Computed values

crystal, space group, functional, energy at which direct absorption first reaches 1 per micrometre [eV], computed onset–gap separation (E_onset − E_gap) [eV], energy at which direct absorption first reaches 10 per micrometre [eV], direct absorption coefficient at 589 nm [per μm], "ideal solar cell efficiency η (thickness L = 0.5 μm, direct absorption) [%]"
rubidium thallium bismuth bromide RbTl2BiBr6, "R3, No. 146", r2SCAN shifted to the HSE06 gap+SOC, 2.99, 0.00, 3.19, 0.00, 4.7